Computed values

Within PET-MAD-S 1.6 (machine-learned potential), Sr3Zn2Sn4 (C2/m) is found to have a cell volume V of 512.6 Å³ and a number of atoms in the cell of 18.
Within PET-OMAD-S (machine-learned potential), BaMg2AuAg (I4mm) is found to have a cell volume V of 250.2 Å³ and a number of formula units Z of 2.
orthorhombic RuTeSe (Pmn2_1, #31) was studied in WC, where its cell volume V (6 atoms) equals 121.5 Å³.
Within HSE, trigonal Hf6C (P-31m, #162) is found to have a cell volume V of 142.7 Å³ and a number of formula units Z of 1.
In2AlBAs4 (Amm2) was studied in HSE, where its cell volume V equals 366.6 Å³ and its number of formula units Z equals 2.
Within r²SCAN+rVV10, orthorhombic Sn2SrO5 (Pbam, #55) is found to have a cell volume V (32 atoms) of 441.6 Å³ and a volume per atom of 13.80 Å³.
cubic CaBa3S4 (Pm-3m, #221) was studied in r²SCAN, where its cell volume V (8 atoms) equals 248.3 Å³.
Within vdW-DF2, tetragonal MoReO6 (P4mm, #99) is found to have a cell volume V (8 atoms) of 115.5 Å³.